## La12Bi3NbO28 [C2/m]
G0W0 with spin-orbit coupling results
calculated band-gap energy: 3.56 eV